Simulation summary

largely disordered LaTa/a-ZrO2, interfacial oxygen 4.5 nm⁻² was studied in r2SCAN with HSE06 band edges (remark: a learned potential made the glass; doubtful), where its hole injection barrier equals 4.389 eV.
Within r2SCAN with hybrid band edges, gallium nitride with an a-Ta0.9Zr0.1O1.49N0.64 overlayer (remark: a learned potential made the glass) is found to have a valence band offset (VBO, barrier for holes) of 0.099 eV.